Simulation summary

* CuAu(101) on Li3PO4(010) (lithiophosphate structure): r2SCAN+rVV10 (remark: this method failed a lab check: a work of adhesion's change between two substrates) work of separation 0.58 J/m², work of adhesion (at most twice the metal's surface energy) 0.58 J/m², contact angle 126 degrees
* ordered Ta₀.₅Nb₀.₅Te₂ [No. 1]: r2SCAN+rVV10 density 8.15 g/cm³, energy above competing phases 10 meV/atom, cohesive energy 4.67 eV/atom, states at Fermi level 0.36 per eV per atom
* Ca1 O12 S3 Ti1 [No. 161], electron transport: HSE06 + spin-orbit coupling (remark: The electrons are so heavy that they may hop rather than move in bands, which the calculation assumes) Seebeck coefficient at 900 K (doping 1e+18 per cm³) -814 μV/K, Seebeck coefficient at 900 K (doping 1e+19 per cm³) -616 μV/K, Seebeck coefficient at 900 K (doping 1e+20 per cm³) -417 μV/K, Seebeck coefficient at 900 K (doping 1e+21 per cm³) -217 μV/K
* Ag1 Rh7 [No. 166]: SevenNet-l3i5 (machine-learned potential) bulk modulus 211 GPa
* P1 Sn1 [No. 123]: DFT (r2SCAN) field gradient Vzz (Sn) -16.5 ×10²¹ V/m², field gradient's asymmetry (Sn) 0.00, field gradient Vzz (P) 2.85 ×10²¹ V/m², field gradient's asymmetry (P) 0.00
* CsGe6Nb24Te24 [P2/m]: r2SCAN+rVV10 formation energy -0.62 eV per atom
* Sr2ScInSe5 [Cmc21]: r2SCAN+rVV10 field gradient Vzz (Sc) 0.81 ×10²¹ V/m², field gradient's asymmetry (Sc) 0.03, quadrupole coupling size (Sc) 4.33 MHz, highest NQR line (Sc) 0.929 MHz, field gradient Vzz (In) 12.3 ×10²¹ V/m², field gradient's asymmetry (In) 0.77
* Br3 In1 [No. 148], F_Br center, in the growth that favours it most: r2SCAN+rVV10 with HSE06 band edges (remark: further charges may be stable) formation energy with Fermi level at valence band top (charge 0) 0.27 eV
* Cu2Sb [P4/nmm]: r2SCAN + spin-orbit coupling (remark: The undoped crystal's own electrons and holes change the coefficient by 10 μV/K or more up to 10²¹ per cm³ at 300 K, up to 10²¹ at 600 K and up to 10²¹ at 900 K, and the second set's often at heavier doping and lower temperature too. Those values hang on the overlap, and on giving electrons and holes the same relaxation time. r2SCAN can close a real gap) undoped conductivity over relaxation time (300 K) 820 ×10¹⁸ per Ω m s, undoped conductivity over relaxation time (600 K) 820 ×10¹⁸ per Ω m s, undoped conductivity over relaxation time (900 K) 820 ×10¹⁸ per Ω m s
* orthorhombic Li₂NiO₂, free holes: r2SCAN+U + spin-orbit coupling Seebeck coefficient at 300 K (doping 1e+18 per cm³) 721 μV/K, Seebeck coefficient at 300 K (doping 1e+19 per cm³) 523 μV/K, Seebeck coefficient at 300 K (doping 1e+20 per cm³) 328 μV/K, Seebeck coefficient at 300 K (doping 1e+21 per cm³) 157 μV/K
* Si-I, Zn_Si–Niᵢ pair: DFT (r2SCAN) binding energy (positive if they attract) (Zn_Si(0) + Ni_i(0) → Zn_Si–Ni_i(0)) 0.92 eV, binding energy (positive if they attract) (Zn_Si(-1) + Ni_i(0) → Zn_Si–Ni_i(-1)) 0.69 eV
* Ag2 Pd3 Pt4 [No. 156]: DFT (r2SCAN) plasma frequency 6.23 eV, rms Fermi velocity 4.98 ×10⁵ m/s, resistivity times mean free path 7.16 ×10⁻¹⁶ Ω m², lowest plasma frequency 3.98 eV, highest plasma frequency 7.09 eV, resistivity times mean free path along best axis 5.36 ×10⁻¹⁶ Ω m²